DFT (r2SCAN) predicts that rhombohedral Ni3O8 [No. 148] (remark: not the ground state) has a cell volume (hexagonal axes) of 301.1 Å³, a number of atoms in the cell of 33 and a volume per atom of 9.123 Å³.